Computed values

* Fe2Pd6B in Fm-3m, No. 225: r2SCAN unit cell volume (36 atoms) 502.6 Å³